Crystal  Space group  Case  Theory  Electronic heat capacity coefficient γ [mJ/(mol K²)]
A15 IrNb₃  -  -1% strain applied along the [111] axis  PBEsol+DMFT  8.144
NbTaZr₂Ge₂  Immm  -  PBEsol+DMFT  6.870
Sn₂IrCoMg₂  P4̄m2  -  PBEsol+DMFT  9.150
AlFePtTi  I4̄m2  -  PBEsol+DMFT  31.356
Mg6NiPtPd4  I4/mmm  +1.6% uniaxial strain along [001]  PBEsol+DMFT  8.87
GaTi₃O  Cmcm  -  PBEsol+DMFT  10.995
PtCoLa₂C  P4/mmm  -  PBEsol+DMFT  7.885
Pd₅Ti₃  P4/mmm  -1.5% biaxial strain parallel to (001)  PBEsol+DMFT  14.448
Nb₃ZrC₄  Pm3̄m  -  PBEsol+DMFT  6.768
B19 MoRh  Pmma  -  PBEsol+DMFT  3.944
SnNi₆Rh₈Ge  Cmmm  -  PBEsol+DMFT  80.64
AuPd₂W  R3̄m  -  PBEsol+DMFT  7.384